Computed values

With r2SCAN with HSE06 band edges, we obtain for antisite Ga on the Cu sublattice in Cu2GaAlO4 (copper gallium aluminum oxide) in #164 (remark: further charges may be stable) an E_ZPL (electron capture, initial charge +1) of 1.52 eV, an E_rel (e⁻ capture at q = +1) of 0.37 eV, a mean phonon energy ħω for electron capture at q = +1 of 74 meV, a lower limit on the Huang–Rhys factor for electron capture by a center of charge +1 of 4.9, a classical CC-diagram barrier to nonradiative electron trapping by a defect of charge +1 of 0.91 eV and a luminescence peak if a centre of charge +1 captures an electron radiatively of 1.15 eV.
With r2SCAN with HSE06 band edges, we obtain for Zn-site Al in La2ZnPtO6 (lanthanum zinc platinum oxide) in #14 a zero-phonon line for hole capture in charge state 0 of 2.47 eV, a Franck–Condon shift for hole capture at charge 0 of 0.91 eV, an average vibrational quantum for hole capture by a center of charge 0 of 53 meV, a lower bound on the Huang–Rhys factor S for hole capture in charge state 0 of 17.3, a classical barrier ΔE_b for non-radiative hole capture in the 0 charge state of 0.66 eV and an E_em (radiative h⁺ capture, initial charge 0) of 1.55 eV.
With r2SCAN with HSE06 band edges, we obtain for a vacant N site in Sr2TaN3 (strontium tantalum nitride) in #15 (site 8f at 0.17 0.34 0.37) (remark: further charges may be stable) an E_ZPL (electron capture, initial charge +2) of 2.47 eV, an E_rel (e⁻ capture at q = +2) of 0.48 eV, a mean phonon energy ħω for electron capture at q = +2 of 48 meV, a lower limit on the Huang–Rhys factor for electron capture by a center of charge +2 of 9.9, a classical CC-diagram barrier to nonradiative electron trapping by a defect of charge +2 of 2.07 eV and a luminescence peak if a centre of charge +2 captures an electron radiatively of 1.99 eV.
Calculations on Cl on O's site in Sr4Cu2O7 in P21/c (site 4e at 0.31 0.73 0.19) with r2SCAN with HSE06 band edges (remark: further charges may be stable) yield a zero-phonon line for hole capture in charge state 0 of 1.43 eV, a Franck–Condon shift for hole capture at charge 0 of 0.31 eV, an average vibrational quantum for hole capture by a center of charge 0 of 48 meV, a lower bound on the Huang–Rhys factor S for hole capture in charge state 0 of 6.6 and an E_em (radiative h⁺ capture, initial charge 0) of 1.11 eV.
With r2SCAN+rVV10 with HSE06 band edges, we obtain for a H interstitial defect in 2H-WTe2 in #194 a zero-phonon line for hole capture in charge state 0 of 0.90 eV, a Franck–Condon shift for hole capture at charge 0 of 0.37 eV, an E_em (radiative h⁺ capture, initial charge 0) of 0.53 eV and a full width at half maximum of the emission band at 300 K for hole capture at charge 0 of 0.33 eV.
With r2SCAN with HSE06 band edges, we obtain for O-site Cl in NaI3O8 in #81 (site 4h at 0.27 0.43 0.79) a zero-phonon line for hole capture in charge state -1 of 2.49 eV, a Franck–Condon shift for hole capture at charge -1 of 0.91 eV, an average vibrational quantum for hole capture by a center of charge -1 of 46 meV, a lower bound on the Huang–Rhys factor S for hole capture in charge state -1 of 19.9, a classical barrier ΔE_b for non-radiative hole capture in the -1 charge state of 0.67 eV and an E_em (radiative h⁺ capture, initial charge -1) of 1.57 eV.
With r2SCAN+rVV10 with HSE06 band edges, we obtain for a vacant Ge site in BaGeSiS4 in #11 an E_ZPL (electron capture, initial charge 0) of 1.99 eV.
With r2SCAN with HSE06 band edges, we obtain for the Sm self-interstitial in CsSm(CO3)2 in #15 (remark: further charges may be stable) a zero-phonon line for hole capture in charge state +1 of 3.44 eV, a Franck–Condon shift for hole capture at charge +1 of 1.40 eV, an average vibrational quantum for hole capture by a center of charge +1 of 103 meV, a lower bound on the Huang–Rhys factor S for hole capture in charge state +1 of 13.6 and an E_em (radiative h⁺ capture, initial charge +1) of 2.04 eV.